| Crystal | Symmetry | Case | Method | Electrical resistivity of a square nanowire 8 nm wide at 300 K (r2SCAN, with any SOC correction) [μΩ cm] |
|---|---|---|---|---|
| yttrium indium silicide (Y2InSi2) | P4/mbm, No. 127 | spin-orbit: if heavy | DFT (r2SCAN) | 46.1 |